Compound & Space group & Functional & Remark & Result \\
\hline
CuCN₂ & Cmcm, No. 63 & r²SCAN+rVV10 & - & cell volume (16 atoms) 169.6 Å³; volume per atom 10.60 Å³ \\
lautite (CuAsS) & Pnma & r2SCAN meta-GGA & - & cell volume (12 atoms) 231.2 Å³ \\
Zr6TlAl6C9Sb2 & P-3m1 & r²SCAN+rVV10 & - & cell volume (24 atoms) 351.4 Å³ \\
Sr₄Ir & I4₁/amd, No. 141 & r2SCAN meta-GGA & - & cell volume 824.8 Å³; number of formula units Z 4 \\
LaY2ScO6 & R3 & SevenNet-l3i5+D3(BJ) (machine-learned potential) & - & cell volume (hexagonal axes, 30 atoms) 427.4 Å³ \\
Ca₂GeN & Cmcm, No. 63 & r2SCAN meta-GGA & - & cell volume (Z = 4) 314.1 Å³ \\
AuInHfF6 & P-1 & r2SCAN meta-GGA & - & cell volume 1036 Å³; number of atoms in the cell 72 \\
La₃Zn₂Ga & Cmmm, No. 65 & r2SCAN meta-GGA & - & cell volume (12 atoms) 319.8 Å³ \\
Mo₂GeSi₃ & C2, No. 5 & r2SCAN meta-GGA & - & cell volume 165.0 Å³; number of formula units Z 2 \\
Na3SI & R3m & PW91 & - & cell volume (hexagonal axes, Z = 3) 454.8 Å³ \\
Pb₃ZrTi₂O₉ & P4/mmm, No. 123 & DFT (PBEsol) & - & cell volume 192.4 Å³; number of formula units Z 1; volume per atom 12.83 Å³ \\
Li₂AcBSe₄ & I4̄2m, No. 121 & DFT (PBEsol) & - & cell volume 338.3 Å³; number of atoms in the cell 16 \\
HfTiOS & R3m, No. 160 & DFT-LDA & - & cell volume (hexagonal axes) 151.3 Å³; number of atoms in the cell 12 \\
MoCoAl₁₀ & R3̄, No. 148 & DFT (PBEsol) & - & cell volume (hexagonal axes) 534.9 Å³; number of formula units Z 3; volume per atom 14.86 Å³ \\
YIn₅AlN₇ & R3m, No. 160 & DFT (PBEsol) & - & cell volume (hexagonal axes, Z = 3) 513.2 Å³ \\
HgCd₅S₄Te₂ & P3m1, No. 156 & BEEF-vdW & - & cell volume (Z = 1) 361.3 Å³ \\
InB5P3Sb3 & P3m1 & HSE06 hybrid DFT & - & cell volume (Z = 1) 203.4 Å³; volume per atom 16.95 Å³ \\
ScRhNiIn & F4̄3m, No. 216 & LAK & - & cell volume 267.5 Å³; number of atoms in the cell 16 \\
SiSe2 & C2221 & r2SCAN meta-GGA & - & cell volume 689.8 Å³; number of atoms in the cell 24 \\
TiSnSi₂O₈ & Pmmm, No. 47 & rigid-ion Morse (force field) & - & cell volume (12 atoms) 117.3 Å³ \\
In₂Al₃GaTe₅Se & Cm, No. 8 & r²SCAN+D3(BJ) & - & cell volume (Z = 2) 763.2 Å³ \\
CuSeO₃ & P2₁/m, No. 11 & MACE-MPA-0 (machine-learned potential) & - & cell volume 244.1 Å³; number of atoms in the cell 20 \\
AlGaBi₂ & P4̄m2, No. 115 & MACE-MPA-0 (machine-learned potential) & doubtful: it relaxed to a cell whose proportions differ from the given one's by over 8% & cell volume 125.3 Å³; number of atoms in the cell 4; volume per atom 31.32 Å³ \\
PtCoPd & I4mm, No. 107 & DFT (PBE) & - & cell volume (Z = 2) 84.59 Å³ \\
ZrPd₂Al & Immm, No. 71 & DFT (PBEsol) & - & cell volume 130.2 Å³; number of formula units Z 2 \\
Ta & P6/mmm, No. 191 & r2SCAN meta-GGA & - & cell volume 130.5 Å³; number of atoms in the cell 7; volume per atom 18.65 Å³ \\
Co₄Au₅In & P4/mmm, No. 123 & HSE06 hybrid DFT & doubtful: it relaxed to a cell whose proportions differ from the given one's by over 8% & cell volume 164.9 Å³; number of formula units Z 1 \\
Na & Im3̄m, No. 229 & DFT (PBEsol) & - & cell volume 71.67 Å³; number of atoms in the cell 2; volume per atom 35.84 Å³ \\
YSc2AlN4 & Pm & r2SCAN meta-GGA & - & cell volume 109.4 Å³; number of formula units Z 1; volume per atom 13.67 Å³ \\
SrAlF5 & C2/c & r2SCAN meta-GGA & - & cell volume (28 atoms) 407.7 Å³; volume per atom 14.56 Å³ \\
Nb₂N₃ & Pnma, No. 62 & r2SCAN meta-GGA & - & cell volume 199.8 Å³; number of formula units Z 4 \\
Re₂OsB₂ & P4/mbm, No. 127 & DFT (PBEsol) & - & cell volume (10 atoms) 108.5 Å³ \\